First-principles data

Calculations on InCd3Mg8Te12 (P1, #1) with HSEsol yield a theoretical energy band gap of 0.0 eV.
Calculations on Zn2Ho (Imma, #74) with r²SCAN yield a hyperbolic bandwidth of 0.00 eV and a ⟨ε2^inter⟩ (800–2500 nm) of 39.